First-principles data

formula, space group, case, theory, remark, result
NaZnHP2O7, No. 2, -, r²SCAN + spin-orbit coupling, -, spin-orbit-induced spin splitting in the valence band 0.00 meV; spin-splitting coefficient αVB 0.00 eV Å; conduction-band spin splitting 0.00 meV; spin-splitting coefficient αCB 0.00 eV Å
Ag4Te2S, C2/m, -, r2SCAN, -, theoretical energy band gap 0.00 eV
Si6CGe5, No. 5, -, r2SCAN, -, unit cell dimension a 11.89 Å; b-axis length 5.333 Å; c 7.562 Å; calculated density 3.965 g/cc; average distance from each atom to its closest neighbor 2.194 Å; lattice parameter β (conventional cell) 108.2 deg
YMgPtAu, F-43m, -, r2SCAN, -, elastic stiffness constant C11 138 GPa; elastic stiffness constant C12 86.9 GPa; elastic stiffness constant C44 11.8 GPa
La2Ir4PdGe3, No. 115, -, r2SCAN, -, interband contribution to ε2 at 0.5 eV 81; interband contribution to ε2 at 0.75 eV 32; interband contribution to ε2 at 1 eV 29; interband contribution to ε2 at 1.25 eV 30; interband contribution to ε2 at 1.5 eV 30; interband contribution to ε2 at 2 eV 18
K2Ge(IO3)6, No. 148, -, r2SCAN, -, elastic stiffness constant C15 5.3 GPa
SrMn(PO4)2, No. 2, -, r²SCAN+U, -, theoretical min. direct gap 1.06 eV
CsMg4AsP2, No. 123, -, r²SCAN+rVV10, -, me* 0.36 m0
Y2AuZn5, No. 63, -, r2SCAN, -, 4d-projected electron count per Y site in the occupied bands 2.5; DOS-weighted average of E − EF over occupied Y 4d states -2.22 eV; 5d-projected electron count per Au site in the occupied bands 9.6; DOS-weighted average of E − EF over occupied Au 5d states -5.00 eV; 3d-projected electron count per Zn site in the occupied bands 10; DOS-weighted average of E − EF over occupied Zn 3d states -7.48 eV
I4/mmm Ca4As2O(001) contacted by Im-3m tantalum(100), -, -, r²SCAN+rVV10 with HSE06 band edges, this method failed a lab check: a barrier's change between two metals on one substrate, n-type Schottky barrier -0.14 eV; p-type Schottky barrier 2.00 eV
C15H12ClNO5, No. 2, -, r²SCAN+rVV10, -, electron effective mass along an axis tilted 13 degrees from [10−1] 2.6 m0; electron effective mass along an axis tilted 26 degrees from [101] 5.5 m0
Hf2TiInC, P4/mmm, -, r2SCAN, -, "volume dependence of the magnetic moment, ∂ln m/∂ln V 2.82; inverse volume compressibility 150 GPa"
Pb4Cd3Te2SSe4, No. 8, -, PBEsol, -, ΔHf -0.43 eV atom⁻¹
Si2ON2, Cmc21, (110) surface, r²SCAN+rVV10, -, surface ionisation energy 6.93 eV
SrBePH, No. 156, -, PBEsol, -, ΔHf -0.79 eV atom⁻¹
CaTiF5, No. 14, -, r²SCAN+U shifted to the HSE06 gap, -, static refractive index n(0) 1.47; electronic dielectric constant 2.15; refractive index at 589 nm 1.48; Δn (long-wavelength limit) 0.019; birefringence at 589 nm 0.014; V-number 48